First-principles data

NiAs-type CuSn by PET-OMat-S (machine-learned potential) => unit cell volume (Z = 2) 77.62 Å³
ZnCd3As8 in P-3m1 by HSE06 => unit cell volume (12 atoms) 258.5 Å³, volume per atom 21.54 Å³
TmAgO2 in R-3m by r²SCAN => unit cell volume (hexagonal axes, Z = 3) 188.0 Å³, volume per atom 15.67 Å³
KNbS3 in R3m by MACE-MPA-0 (machine-learned potential) => cell volume V (hexagonal axes) 364.7 Å³, number of atoms in the cell 15
rhombohedral CoNi in R-3m, No. 166 by r²SCAN => volume of the unit cell (hexagonal axes, 6 atoms) 63.60 Å³
hexagonal InLuO$_{3}$ in P6$_{3}$/mmc, No. 194 by SevenNet-0 (machine-learned potential) => volume of the conventional unit cell (10 atoms) 140.7 Å³
ScIrRhGa in F-43m by r²SCAN => cell volume (16 atoms) 238.4 Å³, volume per atom 14.90 Å³
orthorhombic C$_{5}$Si$_{3}$W$_{2}$ in Imm2, No. 44 by GGA-PBEsol => cell volume (Z = 2) 228.3 Å³